DFT results

With r2SCAN meta-GGA, we obtain for La<sub>2</sub>CuAu<sub>3</sub> [#44] a net moment m per formula unit of 0.00 Bohr magnetons.

Calculations on NaIn<sub>4</sub>As<sub>3</sub> [#164] with r²SCAN+rVV10 yield a magnetic moment of 0.00 μB per formula unit.

With GGA-PBEsol, we obtain for Mn<sub>3</sub>CoAl<sub>4</sub> [#123] a total magnetic moment of 6.61 μB per formula unit.

Calculations on LiUSiO5 [Cc] with r2SCAN meta-GGA yield a total magnetic moment of 0.00 μB per formula unit.